Calculated properties

rVV10 gives CdSnSeTe (space group Pmc21) (on the lattice of SnGeSeTe) a softest optical mode frequency at q = 0 (negative if unstable) of 19.00 cm^-1. PBEsol+DMFT gives TiNbCo4 (space group F-43m) (1 + 1 superlattice) a largest long-lived d-shell local moment in the paramagnetic state of 0.275 μ_B, a maximum instantaneous local moment of a d shell of 1.770 μ_B and a mass enhancement m*/m of 1.431.